DFT results

Formula  Symmetry  Theory  Reflectance (450 nm) [%]  Reflectance (550 nm) [%]  Reflectance (633 nm) [%]  Reflectance (650 nm) [%]
Zr2TiAs2  P4/mbm  DFT (r2SCAN)  46  45  46  46